According to r2SCAN+U, BaMnNpO5 in C2/c has a number of 5f electrons per neptunium atom in filled states of 3.5, a centroid of the occupied Np 5f PDOS (E_VBM = 0) of -2.10 eV, a number of 2p electrons per oxygen atom in filled states of 4.8 and a centroid of the occupied O 2p PDOS (E_VBM = 0) of -2.93 eV.